With r2SCAN+rVV10, we obtain for a P213 CoSi(100)/Fm-3m KCl(100) junction (remark: this method failed a lab check: work of separation) a work of separation (WoS) of 0.663 J/m2.
Calculations on CaRb2Se4U in #10 with r2SCAN+rVV10 yield a hull distance of 0.0 meV/atom, a cohesive energy of the solid of 4.36 eV per atom, a density of 5.10 g/cm3 and a spin-orbit-corrected formation energy per atom of -1.776 eV per atom.
Calculations on Ag3KS3SeZr in #160 with HSE06 yield a volume per atom of 28.2 Å^3/atom.
Calculations on La6O26Sr21 in #71 with r²SCAN yield a volume per atom of 17.6 Å^3/atom.
Calculations on La2S4Zn in #62 with r2SCAN+rVV10 yield a Pugh ratio (K/G) of 3.20, a longitudinal sound velocity vL of 4.56 km/s, a transverse wave speed cT of 2.14 km/s, a mean acoustic wave velocity of 2.41 km/s, a Debye temperature θD of 239 K and a minimum lattice thermal conductivity κ_min of 0.54 W/m·K.
With r²SCAN, we obtain for a neutral H vacancy in ClCsHRb in #160 (periodic cell with 28 atoms) a net spin magnetisation per cell of 1.001 μ_B and a largest local spin magnetic moment μ_spin of 0.019 μ_B.
Calculations on Sb2O3 (antimony trioxide) in #14 with evGW0@r2SCAN yield a theoretical E_gap of 3.52 eV. Experiment gives Sb2O3 (senarmontite, Fd-3m) a band gap of 4.2 eV.
Calculations on the (0001) facet of O2ScY in #166 with r²SCAN yield a work function of 3.58 eV.
With HSE06, we obtain for SnTe (tin telluride) in #194 an electronic density of states near the Fermi level (within about 0.4 eV) of 0.155 states/eV per atom.
Calculations on EuGaHSn in #156 with r²SCAN yield a μ_0M_s of 0.97 T.
Calculations on a neutral N vacancy in ScTaN2 in P63/mmc with r²SCAN yield a change in net spin moment caused by a single vacancy of 0.00 μ_B.
With TPSSh, we obtain for HfZrS4 in P2/m (remark: doubtful: the step to a band edge, which was taken from another method's bands, may not hold here) a theoretical E_gap of 1.59 eV.
With HSE06, we obtain for a Ge vacancy adjacent to F in an interstitial position in zinc-blende Si0.5Ge0.5 (ordered arrangement of the alloy atoms) (remark: v_Ge–F_i(0) can rearrange into a lower defect; v_Ge–F_i can rearrange into a lower defect; v_Ge(0) can rearrange into a lower defect; F_i can rearrange into a lower defect) a binding energy of the complex for neutral pair from neutral constituents (> 0 is attractive) of 2.88 eV.
Calculations on PbSe3 in #11 with GW (G₀W₀@HSE06) yield a theoretical minimum direct energy gap of 0.70 eV, a quasiparticle weight at the valence band maximum of 0.76 and a Z factor at the conduction band edge of 0.75.
Calculations on Hf2FeIr3 in Cmmm (-0.75% uniaxial strain along [001]) with PBEsol+DMFT yield a maximum long-time d-shell magnetic moment in the paramagnetic phase of 1.931 μ_B and a maximum short-time (τ = 0) d-shell moment of 2.375 μ_B.
With r²SCAN, we obtain for Ag3As2O8 in #1 a μ_0M_s of 0.058 T.